First-principles data

* tetragonal Fe2 Rh1 (I4/mmm): r²SCAN volume of the conventional unit cell 77.10 Å³, number of formula units Z 2
* trigonal Be2 Si2 Y1 Zr1 (P-3m1): r²SCAN unit cell volume (Z = 1) 95.64 Å³
* Ni6Ir7 (R-3m): r²SCAN cell volume (hexagonal axes) 563.9 Å³, number of atoms in the cell 39
* trigonal Mg1 N2 Sn1 (P3m1): PET-OMAD-S (machine-learned potential) unit cell volume (4 atoms) 56.18 Å³